Computed values

formula; space group; theory; remark; result
Pt2ThAs; Pnma; r2SCAN; -; unit cell volume (16 atoms) 338.6 Å³
BiHgOSe; C2; MACE-MPA-0 (machine-learned potential); doubtful; unit cell volume (Z = 4) 403.6 Å³
NaK2I3; Immm; HSE06; -; "unit cell volume 500.8 Å³; number of atoms in the cell 12"
SiS2F12; R-3; HSE06+D3; -; "unit cell volume (hexagonal axes, 45 atoms) 670.1 Å³; volume per atom 14.89 Å³"